Calculated properties

Ca$_8$PtIn$_2$ intermetallic (space group C2/m, #12) by PBEsol => cell volume (22 atoms) 668.7 Å³